Calculated properties

Formula  Symmetry  Theory  Result
Li5MgPbBi  R3m  hybrid DFT (HSE06)  unit cell volume (hexagonal axes) 465.6 Å³; number of atoms in the cell 24; volume per atom 19.40 Å³
ReSeTe  No. 156  rVV10  cell volume V (Z = 1) 69.71 Å³